First-principles data

Nb3VB4 (Pc, No. 7) was studied in r2SCAN, where its cell volume equals 173.8 Å³ and its number of atoms in the cell equals 16.